orthorhombic LiIO$_{2}$F$_{2}$ [Pnna] by r2SCAN meta-GGA → volume of the conventional unit cell (Z = 4) 325.0 Å³
Li3NiCoMnO6 [C2] by HSE06+D3 → volume of the conventional unit cell 192.7 Å³, number of atoms in the cell 24
LaRhO3 [Pnma] by r2SCAN meta-GGA → unit cell volume 250.8 Å³, number of formula units Z 4
corundum-type Ti$_{2}$O$_{3}$ by PBE0 → unit-cell volume (hexagonal axes) 316.2 Å³, number of formula units Z 6, volume per atom 10.54 Å³
orthorhombic Hf$_{3}$RuB$_{4}$ [Pmmm] by r2SCAN meta-GGA → volume of the conventional unit cell (Z = 1) 93.44 Å³
rhombohedral HAlS$_{2}$ [R3m] by r2SCAN meta-GGA → unit cell volume (hexagonal axes, Z = 3) 202.6 Å³
rock-salt HgS [Fm-3m] by DFT (PBEsol) → unit-cell volume (Z = 4) 162.0 Å³, volume per atom 20.25 Å³
trigonal BeHfN$_{2}$ [P3m1] by DFT (PBEsol) → unit-cell volume (Z = 1) 41.00 Å³